Calculated properties

formula & symmetry & case & method & result \\
\hline
CsRbAl2S4 & C2 & - & PBEsol & softest optical mode frequency at q = 0 (negative if unstable) 33.58 cm⁻¹; mean electronic dielectric constant ε_∞ 3.584; orientationally averaged refractive index in the long-wavelength limit 1.893 \\
iron chromium sulfide & C2/m & -1.6% isotropic strain within the (001) plane & SevenNet-0 (machine-learned potential) & softest optical mode frequency at q = 0 (negative if unstable) 91.01 cm⁻¹ \\
Ag4S3O3 & P1 & +1% biaxial strain in the (100) plane & PBEsol & softest optical mode frequency at q = 0 (negative if unstable) 73.33 cm⁻¹ \\
thallium hexafluoroarsenate & R3̄ & biaxially strained by +3% in the (112̄0) plane, cell otherwise fixed & PBEsol & softest optical mode frequency at q = 0 (negative if unstable) 14.66 cm⁻¹; mean electronic dielectric constant ε_∞ 2.323; orientationally averaged refractive index in the long-wavelength limit 1.524 \\